Calculated properties

Task: estimate the DFT (r2SCAN) result for Y₃ScPt₁₂ (P4/mmm).
Answer: DOS at E_F with SOC 0.74 per eV per atom and cohesion energy calculated with SO coupling 5.90 eV atom⁻¹

Q: What does DFT (r2SCAN) give for Sr2SiO4 (Pna21)?
A: The theoretical energy band gap is 5.27 eV.

Q: What does DFT (r2SCAN) give for Sc3TiC2Se2 (P3m1)?
A: The bulk elastic modulus is 134 GPa.

Q: What does r2SCAN+rVV10 give for Ni5SiTe2 (I4/mmm)?
A: The DOS at E_F with SOC is 0.52 per eV per atom.

Task: estimate the r2SCAN+U result for Cs₂RbV₃F₁₂ (P-1).
Answer: magnetization M 0.33 μ_B/atom

Task: estimate the DFT (r2SCAN) result for Pb₂HoAl₃O₈ (Pn-3m).
Answer: modulus of elasticity in shear 52.7 GPa, Young's modulus 136 GPa, transverse contraction ratio 0.29, mass per unit volume 6.25 g cm⁻³, modulus of hydrostatic compression 110 GPa and elastic anisotropy index Aᵁ 0.61

Q: What does hybrid DFT (HSE06) give for Tl3Sc3NpSe8 (R-3m)?
A: The theoretical energy band gap is 1.03 eV.

Task: estimate the r2SCAN+rVV10 result for thallium trichloride (C2/m).
Answer: energy above the convex hull 0.0 meV per atom, cohesive energy 2.51 eV atom⁻¹, mass per unit volume 4.66 g cm⁻³ and DFT+SOC formation energy -0.917 eV atom⁻¹
When it is measured, the cohesive energy is 2.23 eV per atom (heats of formation), the density is 4.7 g/cm³ (monoclinic) and the formation enthalpy is -315.1 kJ/mol (298.15 K).

Task: estimate the DFT (r2SCAN) result for BaSn₂F₁₁ (Cmmm).
Answer: modulus of elasticity in shear 19.1 GPa, Young's modulus 49.9 GPa, transverse contraction ratio 0.30, mass per unit volume 3.66 g cm⁻³, modulus of hydrostatic compression 40.5 GPa and elastic anisotropy index Aᵁ 0.99

Task: estimate the r2SCAN+rVV10 result for Sm₂O₂Te(101) [I4/mmm] deposited on InGaN₂(010) [Pmc2₁] [wurtzite (10-10)].
Answer: W_sep 1.29 J/m^2, minimum interfacial distance 2.17 angstrom and interfacial dipole energy -1.67 eV

Q: What does r2SCAN+U give for ZnGa2VO6 (C2/c)?
A: The magnetization M is 0.10 μ_B/atom.

Q: What does hybrid DFT (HSE06) give for NpTe₂ (P4/nmm)?
A: The magnetization M is 1.34 μ_B/atom.

Q: What does DFT (PBEsol) give for a (10-1)-oriented surface of Pt₄Ge₂SiB (P2₁)?
A: The vacuum work function is 4.86 eV.

Task: estimate the DFT (r2SCAN) result for Y₃NiPt₂ (P2₁/m).
Answer: theoretical band gap with SOC 0.00 eV

Task: estimate the DFT (r2SCAN) result for CaGdAl₄ (F-43m).
Answer: atomic volume 20.8 Å³/atom

Task: estimate the r2SCAN+rVV10 result for Al2SbTe4 (P4/nnc).
Answer: highest phonon frequency ω_max 372 cm⁻¹, ⟨ω_ph⟩ 148 cm⁻¹, θ_D (from mean phonon frequency) 283 K, largest frequency gap in the phonon band structure 111 cm⁻¹, zero-point energy 27.5 meV per atom and specific heat at constant volume at 298 K 0.240 kJ/(kg K)